1. 2H-silver: MEAM (force field) unit cell volume 33.80 Å³, number of atoms in the cell 2